Simulation summary

rock-salt ZnSe
functional: GGA-PBEsol
cell volume (Z = 4): 146.4 Å³

Mg1 N2 Si1 [P3m1]
functional: SevenNet-0 (machine-learned potential)
cell volume (Z = 1): 44.72 Å³
volume per atom: 11.18 Å³